When TaCo3Si5 (I-4m2) is calculated with HSE06, the conventional cell volume (Z = 2) is 238.3 Å³.
We ran vdW-DF2 on CdZn5Se6 (R3m) and found that its conventional cell volume (hexagonal axes, 36 atoms) is 960.8 Å³ and its volume per atom is 26.69 Å³.
We ran AM05 on YScAu2Ge2 (P3m1) and found that its conventional cell volume (6 atoms) is 115.2 Å³.
We ran r2SCAN on strontium molybdate(IV) (Pnma) and found that its conventional cell volume is 252.8 Å³ and its number of formula units Z is 4.
We ran rev-vdW-DF2 on hafnium tritelluride (P2_1/m) and found that its conventional cell volume (Z = 2) is 230.2 Å³.
We ran MACE-MPA-0 (machine-learned potential) on Hf2TiNi4Ge4 (Immm) and found that its conventional cell volume (Z = 2) is 323.0 Å³ and its volume per atom is 14.68 Å³.
We ran r2SCAN on CaRu2Ga3 (Cmcm) and found that its conventional cell volume (24 atoms) is 433.0 Å³.
We ran r2SCAN+rVV10 on lanthanum metaphosphate (C222_1) and found that its conventional cell volume (52 atoms) is 716.0 Å³.